Simulation summary

At the HSE12s level, KCr2F7 (space group Cmmm) (remark: not the ground state) shows a magnetic moment of 6.0 μB/formula unit.
According to r2SCAN+rVV10, In4CdAs4Te (space group #12) has a total magnetic moment of 0.00 μB per formula unit.
According to PW91, FeMnSr2O6 (space group #123) (remark: other calculations of this phase find no net moment) has a net magnetisation per formula unit of 7.00 μB.
According to TM, L12 Pd3Fe has a magnetic moment of 4.34 μB/formula unit.